First-principles data

According to r²SCAN+U, MgV2O5 [Cmcm] has a S_vib(50 K) of 7.2 J/(mol K), a S_vib(100 K) of 29.6 J/(mol K), a S_vib(200 K) of 85.6 J/(mol K), a S_vib(298 K) of 136.0 J/(mol K), a S_vib(600 K) of 251.2 J/(mol K) and a S_vib(1000 K) of 347.2 J/(mol K). At the r²SCAN+U level, F₆MgMo [No. 148] shows a S_vib(50 K) of 13.6 J/(mol K), a S_vib(100 K) of 50.4 J/(mol K), a S_vib(200 K) of 127.2 J/(mol K), a S_vib(298 K) of 188.0 J/(mol K), a S_vib(600 K) of 312.8 J/(mol K) and a S_vib(1000 K) of 412.0 J/(mol K). As measured, ZnSeO3 (phase not stated) has a standard entropy of 23.5 cal/(mol K) (298 K). According to r2SCAN, zinc selenite (ZnSeO₃) [No. 14] has a S_vib(50 K) of 11.5 J/(mol K), a S_vib(100 K) of 35.5 J/(mol K), a S_vib(200 K) of 79.0 J/(mol K), a S_vib(298 K) of 114.0 J/(mol K), a S_vib(600 K) of 189.0 J/(mol K) and a S_vib(1000 K) of 249.5 J/(mol K). According to r2SCAN, La2Zn2SbAsO2 [P4mm] has a S_vib(50 K) of 35.2 J/(mol K), a S_vib(100 K) of 100.0 J/(mol K), a S_vib(200 K) of 202.4 J/(mol K), a S_vib(298 K) of 272.8 J/(mol K), a S_vib(600 K) of 405.6 J/(mol K) and a S_vib(1000 K) of 506.4 J/(mol K).